* Ra2LuAg5S6 (C2/m, No. 12): r2SCAN average net Bader charge per Ag atom 0.34 e, average net Bader charge per Ra atom 1.52 e, average net Bader charge per Lu atom 2.01 e, average net Bader charge per S atom -1.12 e
* MgCdIn4S8 (R3m): r2SCAN average net Bader charge per Mg atom 1.70 e, average net Bader charge per Cd atom 0.96 e, average net Bader charge per In atom 1.45 e, average net Bader charge per S atom -1.06 e
* Na2CrHf2S6 (C2/m): r2SCAN average net Bader charge per Na atom 0.87 e, average net Bader charge per Cr atom 1.27 e, average net Bader charge per Hf atom 2.26 e, average net Bader charge per S atom -1.25 e
* KGaCl3 (P21/c, No. 14): r2SCAN+rVV10 average net Bader charge per K atom 0.88 e, average net Bader charge per Ga atom 1.12 e, average net Bader charge per Cl atom -0.67 e
* MgZn4In (F-43m, No. 216): r2SCAN average net Bader charge per Mg atom 1.55 e, average net Bader charge per Zn atom -0.36 e, average net Bader charge per In atom -0.13 e
* RbTl3Np2Se6 (C2/m, No. 12): r2SCAN+rVV10 average net Bader charge per Rb atom 0.78 e, average net Bader charge per Tl atom 0.56 e, average net Bader charge per Np atom 1.87 e, average net Bader charge per Se atom -1.03 e
* C20H20CoN2O8 (P-1, No. 2): r2SCAN+rVV10 average net Bader charge per N atom -1.32 e, average net Bader charge per H atom 0.19 e, average net Bader charge per Co atom 1.43 e, average net Bader charge per C atom 0.36 e, average net Bader charge per O atom -1.24 e
* HoRu4B4 (I41/acd): r2SCAN average net Bader charge per Ho atom 1.72 e, average net Bader charge per Ru atom -0.19 e, average net Bader charge per B atom -0.24 e